Simulation summary

r2SCAN+D3(BJ) run on potassium lutetium indium oxide (K2LuInO4) in P2/m finished: lowest zone-center optical phonon frequency (negative if imaginary) = 105.4 1/cm, mean high-frequency relative permittivity = 3.530, directionally averaged long-wavelength refractive index = 1.879
optB88-vdW run on 1T-SnSe2 in P-3m1 finished: lowest zone-center optical phonon frequency (negative if imaginary) = 117.3 1/cm
PET-MAD-S 1.6 (machine-learned potential) run on NaBrCl2 in R-3m (remark: doubtful: it relaxed to a cell whose proportions differ from the given one's by over 8%) finished: lowest zone-center optical phonon frequency (negative if imaginary) = -80.81 1/cm
GGA-PBEsol run on Lu4Te3SeS3 in C2 finished: lowest zone-center optical phonon frequency (negative if imaginary) = -31.80 1/cm
r²SCAN run on Cd2Ge2AsP3 in C2, +2% uniaxial strain along [100], other dimensions held finished: lowest zone-center optical phonon frequency (negative if imaginary) = 60.69 1/cm
GGA-PBEsol run on zirconium titanium silicide (ZrTiSi) in I4/mmm finished: lowest zone-center optical phonon frequency (negative if imaginary) = 139.8 1/cm
PET-OMat-S (machine-learned potential) run on Y-Sc-Cu compound YScCu4 in C2/m finished: lowest zone-center optical phonon frequency (negative if imaginary) = 88.01 1/cm
GGA-PBEsol run on B19 PtTi in Pmma finished: lowest zone-center optical phonon frequency (negative if imaginary) = 70.86 1/cm
MACE-MPA-0 (machine-learned potential) run on AuTi4AsP2 in P-6m2 finished: lowest zone-center optical phonon frequency (negative if imaginary) = 82.53 1/cm
GGA-PBEsol run on vanadium niobium antimonide (V2NbSb) in Ama2 finished: lowest zone-center optical phonon frequency (negative if imaginary) = 110.6 1/cm
r²SCAN run on Ba-Bi compound Ba2Bi3 in Immm, -2% biaxial strain in the (001) plane finished: lowest zone-center optical phonon frequency (negative if imaginary) = 39.84 1/cm
SOGGA run on calcium nitride (Ca3N2) in P-3m1, +2.4% biaxial strain in the (10-10) plane finished: lowest zone-center optical phonon frequency (negative if imaginary) = 107.2 1/cm